Calculated properties

Ni1 Rh3 Ti4 [P4/mmm, tetragonal] by DFT-r2SCAN -> interband ε2 (0.5 eV) 63, interband ε2 (0.75 eV) 35, interband ε2 (1 eV) 28, interband ε2 (1.25 eV) 28, interband ε2 (1.5 eV) 24, interband ε2 (2 eV) 14
La1 Pd5 Sc4 [P4/mmm, tetragonal] by DFT-r2SCAN -> interband ε2 (3 eV) 5.8, interband ε2 (5 eV) 12
Ga1 Ir1 La1 N1 [P4/nmm, tetragonal] by DFT-r2SCAN -> interband ε2 (3 eV) 9.2, interband ε2 (5 eV) 7.7
B5 Ca2 [C2/c, monoclinic] by DFT-r2SCAN -> interband ε2 (3 eV) 5.5, interband ε2 (5 eV) 5.2
Au1 Rh1 Ta2 [I4/mmm, tetragonal] by DFT-r2SCAN -> interband ε2 (3 eV) 12, interband ε2 (5 eV) 10
Hf4 In1 Rh5 [P4/mmm, tetragonal] by DFT-r2SCAN -> interband ε2 (0.5 eV) 40, interband ε2 (0.75 eV) 26, interband ε2 (1 eV) 27, interband ε2 (1.25 eV) 19, interband ε2 (1.5 eV) 17, interband ε2 (2 eV) 11
S1 Ta2 [P4/nmm, tetragonal] by r2SCAN+rVV10 -> interband ε2 (3 eV) 13, interband ε2 (5 eV) 9.8
In4 La5 Sn1 [P4/mmm, tetragonal] by DFT-r2SCAN -> interband ε2 (0.5 eV) 33, interband ε2 (0.75 eV) 38, interband ε2 (1 eV) 48, interband ε2 (1.25 eV) 36, interband ε2 (1.5 eV) 29, interband ε2 (2 eV) 23
Ag6 Sc1 Zn8 [R-3, rhombohedral] by DFT-r2SCAN -> interband ε2 (3 eV) 10, interband ε2 (5 eV) 3.5
La1 Mg1 Ni1 Sn2 [P4/nmm, tetragonal] by DFT-r2SCAN -> interband ε2 (3 eV) 14, interband ε2 (5 eV) 7.9
Ge1 Pt2 Sc1 [Cmcm, orthorhombic] by DFT-r2SCAN -> interband ε2 (0.5 eV) 9.5, interband ε2 (0.75 eV) 13, interband ε2 (1 eV) 20, interband ε2 (1.25 eV) 15, interband ε2 (1.5 eV) 16, interband ε2 (2 eV) 21
FeCoPdPt [I-4m2] by DFT-r2SCAN -> interband ε2 (3 eV) 14, interband ε2 (5 eV) 6.9
Mg1 Rh5 Sc6 [Immm, orthorhombic] by DFT-r2SCAN -> interband ε2 (3 eV) 8.8, interband ε2 (5 eV) 11
Ti3MnRh2Al3 [P-62m] by DFT-r2SCAN -> interband ε2 (3 eV) 20, interband ε2 (5 eV) 9.6
antiperovskite Ni3CdN by DFT-r2SCAN -> interband ε2 (0.5 eV) 68, interband ε2 (0.75 eV) 17, interband ε2 (1 eV) 12, interband ε2 (1.25 eV) 16, interband ε2 (1.5 eV) 12, interband ε2 (2 eV) 10
Fe4Ga [I4/m] by DFT-r2SCAN -> interband ε2 (3 eV) 13, interband ε2 (5 eV) 6.3